DFT results

Crystal; Symmetry; Functional; Normalized volume derivative of the magnetic moment, (V/M)(dM/dV)
CuMnCr2O6; R3; r2SCAN+U; 0.46